formula  symmetry  system  theory  remark  result
tetragonal AuCu₃Hg₄ intermetallic  P4/mmm, #123  fixed AuCu₃Zn₄ cell  DFT (PBEsol)  -  lowest Γ-point phonon frequency excluding acoustic modes (imaginary reported as negative) 94.77 cm^-1
monoclinic ZnSeF  C2, #5  +2.4% equibiaxial strain in (001)  MACE-MPA-0+D3(BJ) (machine-learned potential)  -  lowest Γ-point phonon frequency excluding acoustic modes (imaginary reported as negative) 75.08 cm^-1
orthorhombic Ta₃W intermetallic  Cmcm, #63  (110)-oriented surface, outermost layer 2 Ta, subsurface TaW  DFT (r2SCAN)  -  average surface stress (f_xx + f_yy)/2 (positive in tension) 3.2 N/m
cubic MnNi₇ intermetallic  Fm3̄m, #225  (001) plane strained biaxially by -2.25%, remaining dimensions unchanged  DFT (PBEsol)  -  DOS near E_F (about ±0.2 eV) 1.265 states/eV per atom; spin polarisation near the Fermi level -47.50 %; highest spin moment of any atom 3.024 μ_B; strain-induced change in total energy 17.53 meV/atom; mean in-plane stress (negative in compression) -12.21 GPa
hexagonal CdCsBr₃  -  point defect V_Br, under the most favorable growth conditions for the defect  r2SCAN+rVV10 with HSE06 band edges  further charges may be stable  formation energy with the Fermi level at midgap 0.39 eV
orthorhombic Ba₂MnO₄ (barium manganese oxide)  Pnma, #62  double counting: following, bands: pbesol, kelvin: 600  PBEsol+DMFT at 600 K  -  smaller of the magnetic-ion shares of the valence and conduction band edge states in DMFT, taken as 0 when no gap exists or a wide band sets it 56 %; mean long-time local moment on manganese in dynamical mean-field theory 2.83 μ_B
KAgZrTe3  Cmcm  -  DFT (r2SCAN)  -  elastic shear modulus 16 GPa; Young's modulus E 40 GPa
rhombohedral CaY₂ZrO₆ (calcium yttrium zirconium oxide)  R3, #146  at T = 300 K  DFT (r2SCAN)  -  phonon thermal conductivity in the a direction inside one 100 nm grain 5.3 W/m·K; grain-interior phonon thermal conductivity parallel to b at 100 nm grain size 5.3 W/m·K; lattice contribution to the thermal conductivity along c within one grain of size 100 nm 4.6 W/m·K